First-principles data

Nb₆MnSn intermetallic in No. 200 by DFT-r2SCAN → bare plasma frequency ωpl 2.84 eV, square root of the mean-square Fermi velocity 2.47 ×10⁵ m/s, electrical resistivity times electron MFP 17.4 ×10⁻¹⁶ Ω m², transport spin polarization 62 %
manganese palladium antimonide (Mn₂Pd₈Sb) in No. 12 by DFT-r2SCAN → bare plasma frequency ωpl 3.21 eV, square root of the mean-square Fermi velocity 4.22 ×10⁵ m/s, electrical resistivity times electron MFP 21.9 ×10⁻¹⁶ Ω m², lowest plasma frequency ωp 2.64 eV, max. plasma freq. 3.70 eV, resistivity–mean free path product along the best axis 17.0 ×10⁻¹⁶ Ω m²
ordered SrPt₂Sn₀.₅Si₁.₅ in No. 115 by DFT-r2SCAN → bare plasma frequency ωpl 4.67 eV, square root of the mean-square Fermi velocity 6.41 ×10⁵ m/s, electrical resistivity times electron MFP 14.9 ×10⁻¹⁶ Ω m², lowest plasma frequency ωp 2.84 eV, max. plasma freq. 5.36 eV, resistivity–mean free path product along the best axis 11.1 ×10⁻¹⁶ Ω m²
Sr₂Pd₃Au intermetallic in No. 166 by DFT-r2SCAN → bare plasma frequency ωpl 3.88 eV, square root of the mean-square Fermi velocity 5.52 ×10⁵ m/s, electrical resistivity times electron MFP 19.3 ×10⁻¹⁶ Ω m², lowest plasma frequency ωp 3.53 eV, max. plasma freq. 4.51 eV, resistivity–mean free path product along the best axis 15.1 ×10⁻¹⁶ Ω m²
ZrPdPtAl intermetallic in No. 216 by DFT-r2SCAN → bare plasma frequency ωpl 4.78 eV, square root of the mean-square Fermi velocity 5.05 ×10⁵ m/s, electrical resistivity times electron MFP 11.3 ×10⁻¹⁶ Ω m²
Au₁₃Ga₅ intermetallic in No. 6 by DFT-r2SCAN → bare plasma frequency ωpl 5.62 eV, square root of the mean-square Fermi velocity 9.46 ×10⁵ m/s, electrical resistivity times electron MFP 15.7 ×10⁻¹⁶ Ω m², lowest plasma frequency ωp 4.90 eV, max. plasma freq. 6.13 eV, resistivity–mean free path product along the best axis 14.5 ×10⁻¹⁶ Ω m²
MoGeSi in No. 129 by DFT-r2SCAN → bare plasma frequency ωpl 2.47 eV, square root of the mean-square Fermi velocity 5.55 ×10⁵ m/s, electrical resistivity times electron MFP 46.4 ×10⁻¹⁶ Ω m², lowest plasma frequency ωp 2.31 eV, max. plasma freq. 2.76 eV, resistivity–mean free path product along the best axis 44.5 ×10⁻¹⁶ Ω m²
rubidium gold cadmium oxide (Rb₂AuCdO) in No. 11 by r²SCAN+rVV10 → bare plasma frequency ωpl 2.95 eV, square root of the mean-square Fermi velocity 6.86 ×10⁵ m/s, electrical resistivity times electron MFP 44.2 ×10⁻¹⁶ Ω m², lowest plasma frequency ωp 0.75 eV, max. plasma freq. 4.99 eV, resistivity–mean free path product along the best axis 17.0 ×10⁻¹⁶ Ω m²